Computed values

Crystal, Symmetry, Method, Result
IrB2 (iridium diboride), Pmmn, TPSS, cell volume V 57.05 Å³; number of formula units Z 2
In4P3As, R-3m, LDA, cell volume V (hexagonal axes) 493.1 Å³; number of formula units Z 3